Simulation summary

## TaPtAl in F-43m, temperature: 300
Boltzmann equation in r2SCAN results
mean phonon thermal conductivity at room temperature calculated with the r2SCAN functional: 57.9 W/m·K
worst-direction phonon thermal conductivity k<sub>ph</sub> at room temperature (Boltzmann transport, r2SCAN): 57.91 W/m·K
lattice thermal conductivity anisotropy ratio κ<sub>max</sub>/κ<sub>min</sub> at room temperature (BTE, r2SCAN): 1.00
average relative linewidth ⟨Γ/ω⟩ at room temperature from the r2SCAN phonon Boltzmann equation: 0.18 %
off-diagonal share of the lattice thermal conductivity at room temperature from r2SCAN Boltzmann transport: 0.16 %